Ba3Al2N4 (Pnna); r2SCAN; bulk modulus: 84 GPa
Sr2Ag3ZnSn4 (P-4m2); r2SCAN; bulk modulus: 57 GPa
In4NPSb2 (I-4); PET-OMat-S (machine-learned potential); bulk modulus: 53 GPa
BaPd2Zn2 (Fddd); r2SCAN; bulk modulus: 49 GPa
Ca2CuGa7 (P4mm); r2SCAN; bulk modulus: 68 GPa
SrMgPtGe2 (I-4m2); r2SCAN; bulk modulus: 79 GPa
K4UO2(PO4)2 (P42/nmc); r2SCAN; bulk modulus: 54 GPa
VO (C2/m), no spin; r2SCAN; bulk modulus: 249 GPa